Simulation summary

crystal & space group & functional & result \\
\hline
alpha-LiH$_{2}$N & - & DFT (PBEsol) & unit-cell volume (32 atoms) 244.8 Å³ \\
GaLi$_{2}$Ca & Fm$\bar{3}$m, No. 225 & PET-OMAD-S (machine-learned potential) & unit-cell volume 307.5 Å³; number of formula units Z 4; volume per atom 19.22 Å³ \\
Ti3WCu2 & P4/mmm & DFT (PBEsol) & unit-cell volume 87.68 Å³; number of formula units Z 1 \\
ReWMoTiS$_{8}$ & Pmm2, No. 25 & PBE+D3(BJ) & unit-cell volume (Z = 1) 205.5 Å³ \\
CdNi$_{2}$Mg$_{5}$Sm$_{2}$ & Amm2, No. 38 & r2SCAN meta-GGA & unit-cell volume 439.2 Å³; number of atoms in the cell 20; volume per atom 21.96 Å³ \\
half-Heusler BiPdLa & - & r²SCAN+rVV10 & unit-cell volume (Z = 4) 326.8 Å³ \\
Li2AuCl3 & P-3m1 & PET-OMAD-S (machine-learned potential) & unit-cell volume 106.3 Å³; number of atoms in the cell 6; volume per atom 17.72 Å³ \\
zinc-blende AlP & F-43m & revPBE+D3(BJ) & unit-cell volume (Z = 4) 159.8 Å³ \\
MgGeTiSnO$_{6}$ & R3, No. 146 & PBEsol+U & unit-cell volume (hexagonal axes) 349.4 Å³; number of formula units Z 3 \\
Sn$_{3}$NbS$_{8}$ & P$\bar{3}$m1, No. 164 & r²SCAN+D3(BJ) & unit-cell volume (Z = 1) 270.8 Å³ \\
Mg2CdZnS4 & I-42m & PET-OMAD-S (machine-learned potential) & unit-cell volume (16 atoms) 354.5 Å³ \\
Mg$_{5}$BaP$_{4}$ & P$\bar{3}$m1, No. 164 & HSE06 hybrid DFT & unit-cell volume (10 atoms) 220.0 Å³ \\
K2TaNbO6 & I4mm & SevenNet-l3i5 (machine-learned potential) & unit-cell volume 267.7 Å³; number of atoms in the cell 20; volume per atom 13.39 Å³ \\
GaAl$_{2}$P$_{3}$ & Imm2, No. 44 & r2SCAN meta-GGA & unit-cell volume 244.9 Å³; number of formula units Z 2 \\
Ge$_{2}$ZrTiO$_{6}$ & Fm$\bar{3}$m, No. 225 & MACE-MPA-0 (machine-learned potential) & unit-cell volume 521.2 Å³; number of formula units Z 4 \\
ThYP$_{2}$ & R$\bar{3}$m, No. 166 & r2SCAN meta-GGA & unit-cell volume (hexagonal axes) 289.1 Å³; number of formula units Z 3; volume per atom 24.09 Å³ \\